With DFT-r2SCAN, we obtain for a (110) slab of Ir4TiSc3 (P4/mmm) (d_slab = 4.4 Å) an avg. NN distance rNN of 2.628 Å, a distance between the top and bottom atomic planes of the slab of 2.370 Å and a minimum distance between any two atoms of 2.504 Å.

With DFT-PBEsol, we obtain for monoclinic dicopper tin trisulfide (+1% axial strain along [001] at fixed cross-section) an avg. NN distance rNN of 2.301 Å, a minimum first-shell distance around S of 2.272 Å and a longest center-to-vertex distance in the S coordination polyhedron of 2.526 Å.

Calculations on V2ReS3Se3 (Cm) (on the lattice of Mo2ReS3Se3) with r2SCAN+D3(BJ) yield an avg. NN distance rNN of 2.391 Å and an average distance from the V site to its 6 nearest neighbors of 2.405 Å.

With DFT-r2SCAN, we obtain for a (110) slab of BiAgSr (F-43m) (d_slab = 10.0 Å) an avg. NN distance rNN of 2.988 Å, a distance between the top and bottom atomic planes of the slab of 9.001 Å and a minimum distance between any two atoms of 2.757 Å.

With DFT-r2SCAN, we obtain for the (11-20) surface of LaYGeSe (R3m) (8.4 Å film) an avg. NN distance rNN of 2.848 Å, a distance between the top and bottom atomic planes of the slab of 6.499 Å and a minimum distance between any two atoms of 2.762 Å.

Calculations on a (001) slab of Al4Pt4Ba (I4/m) (d_slab = 9.2 Å) with DFT-r2SCAN yield an avg. NN distance rNN of 2.543 Å, a distance between the top and bottom atomic planes of the slab of 6.973 Å and a minimum distance between any two atoms of 2.412 Å.

With DFT-r2SCAN, we obtain for β-Sn (I41/amd) (+1.5% uniaxial strain along [100], other dimensions held) an avg. NN distance rNN of 3.062 Å, a minimum first-shell distance around Sn of 3.062 Å and a longest center-to-vertex distance in the Sn coordination polyhedron of 3.206 Å.

Calculations on Zn2V6C (Immm) (lattice fixed to that of V6Al2C) with DFT-PBEsol yield an avg. NN distance rNN of 2.154 Å and an average distance from the Zn site to its 12 nearest neighbors of 2.740 Å.

With DFT-r2SCAN, we obtain for Ag3Sc2Ba (P4/mmm) (lattice fixed to that of BaY2Ag3) an avg. NN distance rNN of 3.118 Å and an average distance from the Sc site to its 14 nearest neighbors of 3.345 Å.

With DFT-PBEsol, we obtain for a (0001) slab of Bi3Au3Ba (P6_3/m) (d_slab = 9.6 Å) an avg. NN distance rNN of 2.867 Å, a distance between the top and bottom atomic planes of the slab of 7.446 Å and a minimum distance between any two atoms of 2.766 Å.

With DFT-PBEsol, we obtain for AgCu2Ga (P4/mmm) (lattice fixed to that of AuCu2Ag) an avg. NN distance rNN of 2.672 Å and an average distance from the Ga site to its 12 nearest neighbors of 2.718 Å.

Calculations on Hf4NbCN4 (R3m) (on the lattice of Ti4NbCN4) with DFT-r2SCAN yield an avg. NN distance rNN of 2.140 Å and an average distance from the Hf site to its 6 nearest neighbors of 2.149 Å.

Calculations on a (101) slab of Y8MgS4 (I4/m) (d_slab = 11.0 Å) with DFT-PBEsol yield an avg. NN distance rNN of 2.687 Å, a distance between the top and bottom atomic planes of the slab of 9.930 Å and a minimum distance between any two atoms of 2.595 Å.

With DFT-HSE06, we obtain for a (100) slab of ordered ZnS0.8Te0.2 (I-4) (d_slab = 4.3 Å) an avg. NN distance rNN of 2.242 Å, a distance between the top and bottom atomic planes of the slab of 3.699 Å and a minimum distance between any two atoms of 2.165 Å.

Calculations on a (010) slab of ordered InP0.25As0.75 (Cm) (d_slab = 8.5 Å) with DFT-r2SCAN yield an avg. NN distance rNN of 2.581 Å, a distance between the top and bottom atomic planes of the slab of 7.062 Å and a minimum distance between any two atoms of 2.525 Å.

With DFT-PBEsol, we obtain for MnFe3PdPt5 (Pmm2) (on the lattice of MnFe3PdNi5) (remark: doubtful) an avg. NN distance rNN of 2.495 Å and an average distance from the Pt site to its 12 nearest neighbors of 2.516 Å.

Calculations on a (11-20) slab of AlZr6O (R-3) (d_slab = 12.5 Å) with DFT-r2SCAN yield an avg. NN distance rNN of 2.338 Å, a distance between the top and bottom atomic planes of the slab of 11.53 Å and a minimum distance between any two atoms of 2.112 Å.

Calculations on bismuth(III) telluride (Bi2Te3) (Fdd2) (+2% equibiaxial strain in (100), other strain components zero) with DFT-PBEsol yield an avg. NN distance rNN of 3.040 Å, a minimum first-shell distance around Bi of 3.002 Å and a longest center-to-vertex distance in the Bi coordination polyhedron of 3.360 Å.

Calculations on a (100) slab of NiRhNb (Amm2) (d_slab = 17.3 Å) with DFT-r2SCAN yield an avg. NN distance rNN of 2.584 Å, a distance between the top and bottom atomic planes of the slab of 15.51 Å and a minimum distance between any two atoms of 2.518 Å.

With DFT-r2SCAN, we obtain for OsSc2Zn3 (P4/mmm) (lattice fixed to that of Mg3Sc2Os) an avg. NN distance rNN of 2.852 Å and an average distance from the Zn site to its 12 nearest neighbors of 3.146 Å.

Calculations on TaIrSi (F-43m) (-2.25% biaxial strain in the (001) plane, other dimensions held) with DFT-r2SCAN yield an avg. NN distance rNN of 2.526 Å, a minimum first-shell distance around Ta of 2.526 Å and a longest center-to-vertex distance in the Ta coordination polyhedron of 2.526 Å.

With DFT-r2SCAN, we obtain for ordered LiGaS1.5Se0.5 (C2) (shear strain of +2.25% between the [001] and [010] directions) an avg. NN distance rNN of 2.333 Å, a minimum first-shell distance around Se of 2.394 Å and a longest center-to-vertex distance in the Se coordination polyhedron of 2.544 Å.

With DFT-r2SCAN, we obtain for a (010) slab of Au3Pd4 (Immm) (d_slab = 9.9 Å) an avg. NN distance rNN of 2.804 Å, a distance between the top and bottom atomic planes of the slab of 7.953 Å and a minimum distance between any two atoms of 2.784 Å.

With DFT-r2SCAN, we obtain for Al2PdHf (P4/mmm) (lattice fixed to that of HfPdGa2) an avg. NN distance rNN of 2.848 Å and an average distance from the Al site to its 12 nearest neighbors of 2.852 Å.